* monoclinic NaTi3N4 in C2/m: DFT (r2SCAN) bulk modulus 213 GPa
* LaAsO4 in I41/a: DFT (r2SCAN) bulk modulus 137 GPa